Simulation summary

orthorhombic Y6ZnSi2 [Immm] | r2SCAN | unscreened plasma energy of free electrons: 1.36 eV | least unscreened plasma energy over polarisations: 1.19 eV | lowest plasmon: 13.38 eV | sunlight absorbed by an opaque piece: 48 % | daylight through a 10 nm film: 28 % | width of hyperbolic range: 0.00 eV
tetragonal Sr2Pt4AgSb3 [P-4m2], -1.5% uniaxial strain along [001] | r2SCAN | mean transverse strain: 0.702 %
triclinic LaMn3(SeO2F)(SeO3)7 [P1] | HSE06 | calculated least direct gap: 2.64 eV | density: 3.79 g/cm³ | energy above competing phases: 49 meV/atom
defect chalcopyrite CdAl2S4 [I-4] | r2SCAN | elastic constant (C16): 2.2 GPa
rhombohedral Cs4BeSb2 [R-3m] | r2SCAN0 | calculated smallest direct gap: 2.572 eV
TlTmTe2 [R-3m] | HSEsol (remark: 4f moments left out) | net magnetic moment: 0.00 μB per atom
tetragonal CuIrTaO6 [P4_2nm] | r2SCAN | sizes of spin moments (with spin-orbit coupling, Cu): 0.75 μB | sizes of spin moments (with spin-orbit coupling, Ir): 0.55 μB
orthorhombic Ce2N2Cl5 [Cmmm] | SevenNet-0 (machine-learned potential) | lowest optical phonon at the zone centre (negative if imaginary): 37.61 cm⁻¹
orthorhombic EuPdTl2 [Cmcm] | PBEsol | electron phonon coupling lambda (carriers by spin, minority): 0.43 | transport electron phonon coupling (carriers by spin, minority): 0.43
GePbS4 [I-4] | LDA | calculated smallest direct gap: 1.044 eV
tetragonal Hf8Si [I4/mmm] | r2SCAN | reflectance (450 nm): 48 % | reflectance (550 nm): 55 % | reflectance (633 nm): 59 % | reflectance (650 nm): 60 %
rhombohedral Ni2GaAl4 [R-3m] | r2SCAN | states at the Fermi level per eV per atom of its element (Ni 3d): 0.30 | states at the Fermi level per eV per atom of its element (Ga 4s): 0.042 | states at the Fermi level per eV per atom of its element (Ga 4p): 0.47 | states at the Fermi level per eV per atom of its element (Al 3p): 0.35
tetragonal SrMoMnP2 [I-4m2] | r2SCAN | nearest neighbours (Mn–P): 2.40 Å | nearest neighbours (Mo–P): 2.40 Å | nearest neighbours (Sr–P): 3.28 Å
MgNi4As2 [P42/mnm] | r2SCAN | bulk modulus: 150 GPa
hexagonal CoNiAl6 [P-6m2], iron on the nickel site (FeNi), 1 in 4 | revTPSS (remark: doubtful: it includes the strain energy of another functional's geometry) | substitution energy: -0.48 eV
trigonal TlScSnF6 [P3] | r2SCAN | formation energy: -3.08 eV per atom